Computed values

Formula  Symmetry  Method  Mean separation ⟨d⟩ between nitrogen and its 6 closest neighbors [Å]  Mean separation ⟨d⟩ between carbon and its 6 closest neighbors [Å]
monoclinic Y6CN2O3  C2/m, #12  DFT-r2SCAN  2.413  2.416